DFT results

Ba2AgZn2 (Amm2); r2SCAN; volume: 31.0 Å³ per atom
CdCu₂O₃ (Pmmn); HSE06; volume: 12.0 Å³ per atom
DyBi₂O₄Br (P4/mmm); r2SCAN; strongest infrared line: 269 cm-1; strongest infrared line's intensity: 4480 km/mol; total infrared intensity: 6979 km/mol; highest polar longitudinal frequency: 539 cm-1
SrPdAg₂In (Imm2); r2SCAN; mean Bader basin volume (Sr): 19.9 Å³; mean Bader basin volume (Pd): 25.0 Å³; mean Bader basin volume (Ag): 24.0 Å³; mean Bader basin volume (In): 22.8 Å³
Mg₂Ni₂Si₃ (C2/m); HSE06; calculated band gap: 0.00 eV
YAgCr₂O₈ (I4̄m2), at a temperature of 300 K; r2SCAN; lattice thermal conductivity: 2.1 W/(m K); isotopically pure lattice thermal conductivity: 2.1 W/(m K); lattice thermal conductivity in 100 nm grains: 1.9 W/(m K); lattice thermal diffusivity: 0.91 mm²/s; isochoric heat capacity: 2.32 MJ/(m³ K); heat capacity weighted anharmonic linewidth percent of frequency: 5.0
SrAgInP₂ (P3m1); r2SCAN; magnetic moment: 0.00 μB per atom
La₄Zn₃ (R3̄m); r2SCAN; absorption of a small sphere in water (400 to 700 nm): 19 μm²/μm³; absorption of a small sphere in water (700 to 1350 nm): 5.8 μm²/μm³
L-Mg₂NF; HSE06 (remark: doubtful: it includes the strain energy of another functional's geometry); formation energy: -1.91 eV per atom
MgNH (P6/m); r2SCAN; gap slope with pressure: 56.7 meV/GPa; calculated gap slope with log volume: -2.92 eV; calculated least direct gap slope with log volume: -3.41 eV; hydrostatic bulk modulus: 51.4 GPa
Tl₅GaCl₈ (F4̄3m); r2SCAN+rVV10; electrons per atom (filled shells, Cl 3p): 5.4; band centre from the valence band top (filled shells, Cl 3p): -2.12 eV
ZnGa4As4S (R3m), S vacancy; r2SCAN with HSE06 band edges; zero phonon line (electron capture at charge +2): 1.25 eV; relaxation energy (electron capture at charge +2): 0.62 eV; mean phonon energy (electron capture at charge +2): 13 meV; lower bound on the Huang Rhys factor (electron capture at charge +2): 48.8; classical barrier to nonradiative capture (electron capture at charge +2): 0.16 eV; emission peak if radiative (electron capture at charge +2): 0.64 eV
Pt3TeS5 (Cm); rev-vdW-DF2 (remark: doubtful: it includes the strain energy of another functional's geometry); formation energy: -0.43 eV per atom
NiGaSn (F-43m); r2SCAN; bulk modulus: 106 GPa
GaPSe4 (C2/c); r2SCAN+rVV10; bulk modulus: 15 GPa
YbMgNiH4 (P213); r2SCAN shifted to the HSE06 gap + spin-orbit coupling; direct absorption at 589 nm: 0.00 per μm; efficiency of an ideal solar cell 0.5 μm thick by direct absorption: 18.2 %
CaIrZnSi₂ (I4̄m2); r2SCAN; mean Bader charge (Ca): 1.39 e; mean Bader charge (Ir): -1.61 e; mean Bader charge (Zn): 0.20 e; mean Bader charge (Si): 0.01 e
V3Se2 (I4/mmm), on the lattice of V3S2; r2SCAN; calculated band gap: 0.00 eV
Ca2Ge3O8 (C2/m), interstitial Ge, in the growth that favours it most; r2SCAN with HSE06 band edges (remark: further charges may be stable); formation energy with Fermi level at valence band top (charge +4): -7.61 eV; formation energy with Fermi level at valence band top (charge +2): -1.83 eV; formation energy with Fermi level at valence band top (charge +1): 1.65 eV; formation energy with Fermi level at valence band top (charge 0): 5.94 eV; formation energy with Fermi level at valence band top (charge -1): 10.09 eV; formation energy with Fermi level at valence band top (charge -2): 14.38 eV
Na₈GeSi₆O₁₈ (R3̄m); r2SCAN; nearest neighbours (Si–O): 1.57 Å; nearest neighbours (Ge–O): 1.90 Å; nearest neighbours (Na–O): 2.23 Å
NiAs-type MnAs; r2SCAN; formation energy: -0.45 eV per atom; vs measured: formation enthalpy = -57.7 kJ/mol (NiAs type, 298 K)
PmCuOSe (P4/nmm); r2SCAN (remark: 4f levels left out); calculated band gap: 1.84 eV
In2Al3N5 (R3m), Er-for-In substitution (site 2 of 2), 1/6 substitution; PBEsol; lattice constant a: 3.250 Å; lattice constant c: 40.84 Å; mean distance from the doped site to its 4 nearest neighbours: 2.149 Å; change in volume per atom: 0.504 %
MgZrF₆ (Fm3̄m); r2SCAN; electron effective mass: 12.00 electron masses